Calculated properties

formula & method & free energy of solute segregation to grain boundaries [eV] & ΔE$_{seg}$ (deepest site) [eV] & volume change per dissolved impurity atom [Å³] \\
\hline
Co(Ti) alloy at 650 K & DFT (r2SCAN) & -0.477 & -0.900 & 4.325 \\
germanium in hexagonal close-packed cobalt at 550 K & DFT (r2SCAN) & -0.097 & -0.168 & 2.896 \\
W in Cu at 550 K & DFT (r2SCAN) & -0.357 & -0.516 & 5.81 \\